Simulation summary

Calculations on yttrium niobate [P2/c, No. 13] with DFT-PBEsol yield a volume of the unit cell of 144.2 Å³ and a number of formula units Z of 2.

Calculations on Al₄Pd₂Zn [Cmmm, No. 65] with PET-OMat-S (machine-learned potential) yield a volume of the unit cell of 222.6 Å³, a number of formula units Z of 2 and a volume per atom of 15.90 Å³.

With DFT-PBEsol, we obtain for TiNbC2 [R3m] a volume of the unit cell (hexagonal axes, 12 atoms) of 128.5 Å³.

With mBEEF, we obtain for CaPb₂SnTe₄ [P4/mmm, No. 123] a volume of the unit cell (8 atoms) of 269.1 Å³.